DFT results

| compound | symmetry | case | theory | remark | result |
|---|---|---|---|---|---|
| K2NiF4-type Ba₂SnO₄ | - | - | r²SCAN | - | electron mass (in the ab plane) 0.40 m_e; electron mass (along c) 0.43 m_e |
| orthorhombic Sr₃Ga₂N₄ (strontium gallium nitride) | Pnna, orthorhombic | - | r²SCAN | - | bulk over shear modulus 2.02; longitudinal sound speed 5.32 km/s; transverse sound speed 2.91 km/s; mean sound speed 3.24 km/s; Debye temperature 382 K; minimum lattice thermal conductivity 0.97 W/(m K) |
| orthorhombic Hf₈Tl₃PbC₄ (hafnium thallium lead carbide) | Pmm2, orthorhombic | - | r²SCAN | - | volume 17.8 Å³/atom |
| orthorhombic TaFeSi (tantalum iron silicide) | Pnma, orthorhombic | - | r²SCAN | - | vibrational free energy (50 K) 45 meV/atom; vibrational free energy (100 K) 43 meV/atom; vibrational free energy (200 K) 30 meV/atom; vibrational free energy (298 K) 7 meV/atom; vibrational free energy (600 K) -103 meV/atom; vibrational free energy (1000 K) -306 meV/atom |
| triclinic Sr₂Co(SeO₃)₃ | P1̄, triclinic | - | r2SCAN+U | - | electron mass (at 3° from b) 18 m_e; electron mass (at 19° from [101]) 36 m_e |
| VCrMnGe | F-43m | - | r²SCAN | - | log moment slope with log volume 1.79; hydrostatic bulk modulus 189 GPa |
| monoclinic NaYSn₂Br₈ (sodium yttrium tin bromide) | P2/m, monoclinic | - | r2SCAN+rVV10 | - | energy above hull 37 meV/atom; cohesive energy 3.41 eV/atom; density 4.14 g/cm³; formation energy with spin-orbit coupling -1.382 eV/atom |
| cubic Cs₂NaCrCl₆ (cesium sodium chromium chloride) | Fm3̄m, cubic | - | r2SCAN+U+rVV10 | - | nearest neighbours (Cr–Cl) 2.37 Å; nearest neighbours (Na–Cl) 2.74 Å; nearest neighbours (Cs–Cl) 3.62 Å |
| monoclinic Mn(NH₃)₂I₂ | C2/m, monoclinic | - | r2SCAN+U+rVV10 | - | volume 15.1 Å³/atom |
| cubic Cu₃SbS₄ | P4̄3m, cubic | - | LDA | - | density of states within about 0.2 eV of the Fermi level 0.271 states/eV per atom |
| RbClF4 | I4/mcm | - | r²SCAN | - | distance to the next valence band 0.00 eV |
| LaRu2GaC | Cmcm | - | r²SCAN | - | electrons per atom (filled shells, La 5d) 2.0; electrons per atom (filled shells, La 4f) 0.2; band centre from the Fermi level (filled shells, La 4f) -2.08 eV; electrons per atom (filled shells, Ru 4d) 7.2; band centre from the Fermi level (filled shells, Ru 4d) -2.59 eV; electrons per atom (filled shells, Ga 4s) 1.1 |
| wurtzite CuH | - | negative charge carriers (e⁻) | HSE06 with spin–orbit coupling | - | Seebeck coefficient at 900 K (doping 1e+18 per cm³) -616 μV/K; Seebeck coefficient at 900 K (doping 1e+19 per cm³) -419 μV/K; Seebeck coefficient at 900 K (doping 1e+20 per cm³) -226 μV/K; Seebeck coefficient at 900 K (doping 1e+21 per cm³) -78 μV/K |
| vacancy-ordered double perovskite Rb₂PdCl₆(111) slab | - | RbCl₃ termination above Pd | r2SCAN+rVV10 | - | surface energy 0.19 J/m2 |
| hexagonal YScCS | P6₃mc, hexagonal | - | PET-OMat-S (machine-learned potential) | without LO-TO splitting | top optical phonon 567 cm-1 |
| rhombohedral YMg₁₆Al₁₂ intermetallic | R3m, rhombohedral | - | r²SCAN | - | volume 19.9 Å³/atom |